DFT results

Task: estimate the DFT (PBEsol) result for Cu2Al in Fm-3m.
Answer: lowest Γ-point phonon frequency excluding acoustic modes (imaginary reported as negative) 144.2 cm⁻¹

Task: estimate the DFT (r2SCAN) result for AcSCl in F-43m (-0.5% biaxial strain in the (111) plane).
Answer: lowest Γ-point phonon frequency excluding acoustic modes (imaginary reported as negative) 151.3 cm⁻¹, average high-frequency dielectric constant 4.336, n_∞ (orientational average) 2.082 and birefringence (n_e − n_o) -0.001